Simulation summary

magnesium niobium oxide Mg3Nb2O8 (No. 13)
functional: PBE0
net moment: 0.00 μB/formula unit

LaFeO3 (lanthanum ferrite) (No. 62)
functional: HSE06 hybrid DFT
remark: other calculations of this phase find no net moment
net moment: 5.0 μB/formula unit

Y5Si3C (No. 193)
functional: r2SCAN meta-GGA
net moment: 0.00 μB/formula unit

cerium ruthenium antimonide CeRu2Sb2 (No. 139)
functional: PBEsol+SOC
remark: another spin order may be lower
net moment: 0.72 μB/formula unit